formula & symmetry & functional & result \\
\hline
rhombohedral TlSiP & R3m & GGA-PBEsol & unit-cell volume (hexagonal axes) 438.3 Å³; number of atoms in the cell 18 \\
tetragonal PdPt$_4$Ag & P4/mmm & r²SCAN & volume of the unit cell (Z = 1) 93.00 Å³ \\
Hf2MnAu9 & P4/mmm & GGA-PBEsol & conventional cell volume (12 atoms) 210.3 Å³ \\
monoclinic VPtSSe$_3$ & Pm & PBE+D3(BJ) & unit-cell volume 114.7 Å³; number of formula units Z 1; volume per atom 19.12 Å³ \\
SrRuO3 & C2221 & r²SCAN & unit cell volume (40 atoms) 506.4 Å³ \\
tetragonal BiBa$_2$NbO$_6$ & P4/mmm & SevenNet-l3i5 (machine-learned potential) & unit cell volume (Z = 1) 163.9 Å³ \\
monoclinic SbAs$_3$O$_2$S$_4$ & Cm & r2SCAN+D3(BJ) & cell volume (Z = 2) 398.6 Å³; volume per atom 19.93 Å³ \\
Ba2OI2 & Cmmm & RPBE & conventional cell volume 379.0 Å³; number of formula units Z 2 \\
hexagonal SrZn$_5$ & P6/mmm & GGA-PBEsol & cell volume 106.8 Å³; number of atoms in the cell 6; volume per atom 17.80 Å³ \\
FrNdCdSe3 & Cmcm & r2SCAN+rVV10 & unit cell volume (Z = 4) 796.6 Å³ \\
rhombohedral LiLuTe$_2$ & R$\bar{3}$m & r2SCAN+rVV10 & volume of the unit cell (hexagonal axes, Z = 3) 330.0 Å³; volume per atom 27.50 Å³ \\
tetragonal beryllium molybdate & I$\bar{4}$ & r2SCAN+U & cell volume (12 atoms) 228.0 Å³; volume per atom 19.00 Å³ \\
rhombohedral Hf$_2$IrTe$_2$ & R$\bar{3}$m & r2SCAN+rVV10 & volume of the conventional unit cell (hexagonal axes, 15 atoms) 383.9 Å³; volume per atom 25.59 Å³ \\
WCl4 & Cmmm & r²SCAN & unit cell volume (Z = 2) 254.9 Å³ \\
monoclinic Hf$_2$TiS$_5$Se & Cm & rVV10 & unit cell volume (Z = 2) 400.5 Å³; volume per atom 22.25 Å³ \\
PbSi4Ge4C & P1 & HSE06 & volume of the conventional unit cell 202.7 Å³; number of formula units Z 1 \\
rhombohedral SnGe$_7$Te$_8$ & R3m & r2SCAN+rVV10 & volume of the conventional unit cell (hexagonal axes, 48 atoms) 1339 Å³; volume per atom 27.90 Å³ \\
L21 Ni$_2$CuSn & - & LDA & unit cell volume (Z = 4) 199.4 Å³ \\
orthorhombic MnFePt$_6$Ni & Fmm2 & r²SCAN & cell volume 517.3 Å³; number of formula units Z 4; volume per atom 14.37 Å³ \\
hexagonal CaNi$_3$Zn$_2$ & P6/mmm & r2SCAN+rVV10 & unit cell volume (6 atoms) 86.16 Å³; volume per atom 14.36 Å³ \\
monoclinic NaSb(CO$_3$)(SO$_4$) & P2$_1$ & r²SCAN & volume of the unit cell 361.7 Å³; number of formula units Z 2; volume per atom 16.44 Å³ \\
monoclinic VSn$_2$Se$_6$ & C2/m & rev-vdW-DF2 & cell volume V 433.1 Å³; number of atoms in the cell 18 \\
tetragonal Sc$_2$Rh$_4$PbAl & P4/mmm & vdW-DF3-opt1 & unit cell volume (Z = 1) 126.4 Å³ \\
rhombohedral SnGe$_4$Se$_4$Te & R3m & SevenNet-l3i5 (machine-learned potential) & unit-cell volume (hexagonal axes) 773.1 Å³; number of atoms in the cell 30 \\
hexagonal YSn$_2$ & P6/mmm & GGA-PBEsol & conventional cell volume 77.62 Å³; number of formula units Z 1 \\
orthorhombic SnCGeSi$_5$ & Pmm2 & GGA-PBEsol & volume of the conventional unit cell (8 atoms) 151.2 Å³ \\
triclinic C$_7$H$_7$NO$_3$S & P$\bar{1}$ & rVV10 & cell volume (38 atoms) 372.3 Å³ \\
Li4CrTiO6 & C2 & r2SCAN+U & unit cell volume 206.2 Å³; number of formula units Z 2 \\
tetragonal SrLaCo$_2$Si$_2$ & P4mm & r²SCAN & unit cell volume 133.6 Å³; number of formula units Z 1 \\
W10Se19 & Imm2 & r2SCAN+rVV10 & unit cell volume 2473 Å³; number of atoms in the cell 116 \\
monoclinic MoAl$_2$ & C2/c & r²SCAN & unit cell volume 180.7 Å³; number of atoms in the cell 12; volume per atom 15.06 Å³ \\
orthorhombic Hf$_2$TiTa$_5$Au$_2$ & Pmma & GGA-PBEsol & volume of the unit cell (Z = 4) 718.8 Å³ \\